When Mg₂CuGaSe₄ [#121] (+2.4% uniaxial deformation along [110]) is calculated with DFT-r2SCAN, the min. optical phonon freq. at Γ (imag. as negative) is 66.05 cm^-1, the ⟨ε_∞⟩ is 6.148 and the n_avg (long-wavelength limit, mean over directions) is 2.479.
When YLuCuO2 [I4mm] is calculated with DFT-HSE06, the min. optical phonon freq. at Γ (imag. as negative) is 67.28 cm^-1.
We ran PET-MAD-S 1.6 (machine-learned potential) on TiNbAl [P63/mmc] and found that its min. optical phonon freq. at Γ (imag. as negative) is 105.1 cm^-1.
We ran DFT-PBEsol on CsRbAg2Se2 [P4mm] (on the lattice of CsRbNa2Se2) and found that its min. optical phonon freq. at Γ (imag. as negative) is 15.76 cm^-1.